Calculated properties

1. Sr5SeS4 (C2/m), Cr on Sr's site, site 4i at 0.2 0 0.8, in the growth that favours it most: r2SCAN+rVV10 with HSE06 band edges formation energy for E$_{F}$ in the middle of the band gap 1.38 eV
2. Pd3CuZn6 (P21/m): DFT-r2SCAN average QTAIM atomic volume of Pd 17.0 Å³, average QTAIM atomic volume of Cu 12.8 Å³, average QTAIM atomic volume of Zn 12.2 Å³
3. Y3InGe (Fmm2): DFT-r2SCAN electron occupation of the 4s subshell per germanium atom 1.4, occupied Ge 4s band center relative to the Fermi level -8.51 eV, electron occupation of the 4p subshell per germanium atom 3.2, occupied Ge 4p band center relative to the Fermi level -2.24 eV
4. BaSi(PO$_{4}$)$_{2}$ (C2/m, no. 12), C substituting for O ($\mathrm{C_{O}}$), Wyckoff position 8j (0.02, 0.25, 0.33): r2SCAN with HSE06 band edges (remark: further charges may be stable) emission FWHM at 300 K for hole capture in charge state -1 0.82 eV